Calculated properties

According to r2SCAN, Mg3HfIr4 in P4/mmm has an E_form of -0.67 eV/atom.

According to r2SCAN, La2MgNi4As3 in P-4m2 has an absolute value of eQV_zz/h at the magnesium nucleus of 2.30 MHz and a position of the highest-frequency peak in the magnesium NQR spectrum of 0.690 MHz.

At the r2SCAN level, Sc4BiSbSe2 in P2/m shows a mean Bader basin volume V_Bader of Sc of 12.1 Å^3, a mean Bader basin volume V_Bader of Bi of 38.0 Å^3, a mean Bader basin volume V_Bader of Sb of 37.2 Å^3 and a mean Bader basin volume V_Bader of Se of 31.1 Å^3.

At the r²SCAN+rVV10 level, TbSeBr in Pmmn (remark: 4f levels left out) shows a calculated VBM–CBM gap of 2.68 eV.